First-principles data

* R-3m RbTbSe2(11-20) on Pm-3m BaSnO3(100): r2SCAN+rVV10 ideal work of separation (W$_{sep}$) 1.16 J/m^2, minimum distance across the interface d$_{min}$ 2.24 Å, interface dipole Δ 0.00412 eV
* Cu2B2SeS3 (C2): r2SCAN shifted to the HSE06 gap calculated absorption threshold measured from the band-gap energy 0.63 eV, lowest photon energy with direct absorption coefficient α$_{dir}$ ≥ 10 μm⁻¹ 3.74 eV, direct absorption coefficient at 589 nm 0.00 per μm, ideal PCE at 0.5 μm absorber thickness (direct transitions only) 2.5 %
* C18H10N2S2 (Pmn21): r2SCAN+rVV10 E_above_hull 228 meV/atom, cohesive energy (E$_{coh}$) 5.48 eV atom⁻¹, crystal density 1.59 g/cm3
* monoclinic NpO$_6$RbV (C2, monoclinic): r2SCAN+U nearest-neighbour V–O distance 1.70 Å, nearest-neighbour Np–O distance 1.78 Å, nearest-neighbour Rb–O distance 2.92 Å
* monoclinic B$_2$IrPt$_3$ (C2/m, monoclinic): r²SCAN shear modulus 53.7 GPa, elastic modulus 151 GPa, Poisson's ratio 0.40, crystal density 17.1 g/cm3, inverse volume compressibility 255 GPa, universal anisotropy index A^U 9.3
* cubic Cs$_2$F$_6$RhTl (Fm-3m, cubic): r²SCAN electric field gradient V$_{zz}$ at Cs 0.00 ×10²¹ V/m², electric field gradient V$_{zz}$ at Tl 0.00 ×10²¹ V/m², electric field gradient V$_{zz}$ at Rh 0.00 ×10²¹ V/m², electric field gradient V$_{zz}$ at F 14.3 ×10²¹ V/m², EFG asymmetry parameter η at the F site 0.00
* AsO2 (Pnma), holes: r2SCAN with spin–orbit coupling Seebeck coefficient α for a doping density of 1e+18/cm³ at 900 K 832 μV/K, Seebeck coefficient α for a doping density of 1e+19/cm³ at 900 K 633 μV/K, Seebeck coefficient α for a doping density of 1e+20/cm³ at 900 K 435 μV/K, Seebeck coefficient α for a doping density of 1e+21/cm³ at 900 K 237 μV/K
* hexagonal MoSe$_6$V$_2$ (P-6m2, hexagonal), uniaxially strained by +2% along [11-20]: rev-vdW-DF2 net magnetic moment μ 0.19 μB per atom
* monoclinic AsSc$_3$Te$_3$ (P2$_1$/m, monoclinic): r2SCAN+rVV10, with independent particles k (film, λ = 365 nm) 1.65, refractive index n of the film at 365 nm 2.88
* orthorhombic NiRh$_2$Si$_2$Y (Imma, orthorhombic): r²SCAN atomic volume 15.0 Å³/atom
* tetragonal InLa$_2$Ni$_2$(110) surface (P4/mbm, tetragonal), outermost layer La, subsurface 2 In: r²SCAN electron work function 3.01 eV
* RuO$_2$(110) on Y$_3$TaO$_7$(110): r2SCAN+rVV10 minimum distance across the interface d$_{min}$ 1.88 Å, interface dipole Δ 0.31 eV